DFT results

r²SCAN predicts that Cs2S3 (Cmc21) has a powder SHG coefficient of 19.7 pm/V, a maximum second-order NLO coefficient d for co-polarized fundamental and SH waves of 30.8 pm/V and a Miller's ratio of 1.005 pm/V.

r²SCAN predicts that Zn2TeS (P-4m2) has a powder SHG coefficient of 19.5 pm/V, a maximum second-order NLO coefficient d for co-polarized fundamental and SH waves of 26.7 pm/V and a Miller's ratio of 0.104 pm/V.

r²SCAN predicts that WTe₂ (tungsten ditelluride) (R3m, no. 160) has a powder SHG coefficient of 24.6 pm/V, a maximum second-order NLO coefficient d for co-polarized fundamental and SH waves of 29.9 pm/V and a Miller's ratio of 0.010 pm/V.

r²SCAN predicts that Sr4Al6MoO16 (I-4m2) has a powder SHG coefficient of 0.58 pm/V, a maximum second-order NLO coefficient d for co-polarized fundamental and SH waves of 0.80 pm/V and a Miller's ratio of 0.131 pm/V.